Calculated properties

With HSE06 hybrid DFT, we obtain for PdCo₂Ni (P3m1, trigonal) a cell volume (Z = 1) of 51.25 Å³.

With PET-MAD-S 1.6 (machine-learned potential), we obtain for NbTaTiSi₆ (P2, monoclinic) a volume of the conventional unit cell (Z = 1) of 127.8 Å³.

With HSE06+D3, we obtain for Mg7CdIn8Se16S4 (P3m1) a cell volume V of 863.3 Å³, a number of atoms in the cell of 36 and a volume per atom of 23.98 Å³.

With DFT (PBEsol), we obtain for Cu₃Al (P4/mmm, tetragonal) a conventional cell volume of 47.88 Å³ and a number of atoms in the cell of 4.

With GFN1-xTB (tight binding), we obtain for MoNbS₃Se (P3m1, trigonal) a unit-cell volume (6 atoms) of 103.8 Å³.

Calculations on Y2Hf2N3 (C2/m) with r2SCAN meta-GGA yield a cell volume V (14 atoms) of 212.0 Å³.

Calculations on NbCa₂N₃ (C2/c, monoclinic) with optB88-vdW yield a unit cell volume (24 atoms) of 373.7 Å³.

With DFT (PBE), we obtain for Zr₂Hf₂N₃ (R3m, rhombohedral) a cell volume V (hexagonal axes) of 287.0 Å³ and a number of atoms in the cell of 21.